Calculated properties

r2SCAN meta-GGA gives Ag5BiO4 (P21/c) a cell volume V (Z = 4) of 659.2 Å³.

r2SCAN+U gives RbMgFeF6 (Imma) a cell volume V of 545.0 Å³ and a number of formula units Z of 4.

PBEsol0 predicts that Ti3Pt3Ge2C (I-4m2) has a cell volume V (18 atoms) of 286.3 Å³.

HSE06 hybrid DFT gives MgZnO2 (P3m1) a cell volume V of 47.48 Å³, a number of formula units Z of 1 and a volume per atom of 11.87 Å³.

DFT (PBEsol) predicts that MgMnCoPt (P4_2/mmc) has a cell volume V (8 atoms) of 106.9 Å³ and a volume per atom of 13.37 Å³.

DFT (PBEsol) gives FeNiB2 (Pmn2_1) a cell volume V of 61.87 Å³ and a number of atoms in the cell of 8.

MACE-MPA-0 (machine-learned potential) predicts that Fe2Ni (I4/mmm) has a cell volume V (6 atoms) of 69.57 Å³ and a volume per atom of 11.60 Å³.

r2SCAN+rVV10 predicts that Rb2ScSbSe4 (P2/m) has a cell volume V of 230.2 Å³, a number of atoms in the cell of 8 and a volume per atom of 28.78 Å³.

r2SCAN meta-GGA predicts that GaAl2C (P-3m1) has a cell volume V of 115.4 Å³ and a number of formula units Z of 2.

r2SCAN meta-GGA predicts that TlFeBr3 (Pnma) has a cell volume V of 565.1 Å³ and a number of atoms in the cell of 20.

DFT (PBE) gives EuTa2O6 (C2/m) a cell volume V of 267.1 Å³, a number of atoms in the cell of 18 and a volume per atom of 14.84 Å³.

MEAM (force field) gives MnCo4Ni4 (I4/mmm) a cell volume V of 200.6 Å³ and a number of formula units Z of 2.